Crystal  Space group  Theory  Unit cell volume (hexagonal axes) [Å³]  Number of atoms in the cell
rhombohedral Hf2Co3Ir  No. 166  r²SCAN  262.8  18